PET-OMat-S (machine-learned potential) run on tetragonal Hf₂CuAl (#123) finished: heat of formation = -0.23 eV atom⁻¹
r2SCAN run on monoclinic CaYNiSi₂ (#12) finished: heat of formation = -0.66 eV atom⁻¹
r2SCAN run on hexagonal Ir₃Cu (#187) finished: heat of formation = 0.11 eV atom⁻¹
r2SCAN+rVV10 run on Ca2SbI (R-3m) finished: heat of formation = -1.48 eV atom⁻¹
r2SCAN run on rhombohedral ordered Ga₀.₄Al₀.₆P₀.₄As₀.₆ (#160) (remark: doubtful: it includes the strain energy of another functional's geometry) finished: heat of formation = -0.58 eV atom⁻¹
r2SCAN+U run on orthorhombic Na₂NiCrF₇ (#74) finished: heat of formation = -2.87 eV atom⁻¹
PBE run on zinc blende magnesium telluride finished: heat of formation = -0.88 eV atom⁻¹; vs experiment: MgTe (wurtzite, P63mc): formation enthalpy -209.2 kJ/mol (298 K)
LDA run on zinc blende lead sulphide finished: heat of formation = -0.32 eV atom⁻¹; vs experiment: PbS (Fm-3m): formation enthalpy -98.32 kJ/mol (single crystal, 298.15 K)
r2SCAN run on hexagonal Sc₃PO₃ (#194) finished: heat of formation = -3.09 eV atom⁻¹
r2SCAN+rVV10 run on Cs2NaGaBr6 (Fm-3m) finished: heat of formation = -1.58 eV atom⁻¹
r2SCAN+rVV10 run on orthorhombic Rb₂MoSe₄ (#62) finished: heat of formation = -0.97 eV atom⁻¹
r2SCAN+rVV10 run on Rb4PdS (I41/amd) finished: heat of formation = -0.53 eV atom⁻¹